Computed values

silver thiophosphate (Ag3PS4) (Pmn2_1, orthorhombic) by DFT (r2SCAN) → volume of the unit cell (16 atoms) 343.7 Å³, volume per atom 21.48 Å³
Ge2NSc4 (I4/mmm, tetragonal) by PET-MAD-S 1.6 (machine-learned potential) → volume of the unit cell 254.2 Å³, number of formula units Z 2
orthorhombic bismuth metasilicate (Cmc2_1, orthorhombic) by DFT (r2SCAN) → volume of the unit cell (Z = 4) 446.7 Å³
cubic perovskite cesium tin chloride by DFT (r2SCAN) → volume of the unit cell (Z = 1) 172.4 Å³, volume per atom 34.48 Å³
AgAu2CsS2 (C2/m, monoclinic) by r2SCAN+rVV10 → volume of the unit cell (12 atoms) 335.4 Å³
AlAs6Ga3In2 (C222, orthorhombic) by DFT-PBEsol → volume of the unit cell 587.3 Å³, number of formula units Z 2
KHfTe2 (R3m) by DFT (LDA) → volume of the unit cell (hexagonal axes, Z = 3) 343.4 Å³
Al8P5Sb3 (C2, monoclinic) by DFT-PBEsol → volume of the unit cell 787.2 Å³, number of formula units Z 2, volume per atom 24.60 Å³
GeN2OSi (Cm, monoclinic) by CHGNet 0.3.0+D3(BJ) (machine-learned potential) → volume of the unit cell 251.4 Å³, number of formula units Z 4
Hf2NiO5 (P-1, triclinic) by r2SCAN+U → volume of the unit cell 744.3 Å³, number of formula units Z 8, volume per atom 11.63 Å³
HfSe8Ti2Zr (C222, orthorhombic) by DFT (r2SCAN) → volume of the unit cell 599.9 Å³, number of formula units Z 2
Cl2NSc2 (R-3m, rhombohedral) by r2SCAN+rVV10 → volume of the unit cell (hexagonal axes) 255.3 Å³, number of atoms in the cell 15
ordered W0.5Mo0.5S0.5TeSe0.5 (Pmn2_1, orthorhombic) by PBE+D3(BJ) → volume of the unit cell 255.9 Å³, number of atoms in the cell 12
Mg2Cd3AgCu2 (C222) by DFT-PBEsol → volume of the unit cell (16 atoms) 271.2 Å³
AsIrTe (Pca2_1, orthorhombic) by MACE-MPA-0 (machine-learned potential) → volume of the unit cell 244.2 Å³, number of formula units Z 4
CdLa2O6V (R-3, rhombohedral) by PET-OMat-S (machine-learned potential) → volume of the unit cell (hexagonal axes) 411.0 Å³, number of atoms in the cell 30, volume per atom 13.70 Å³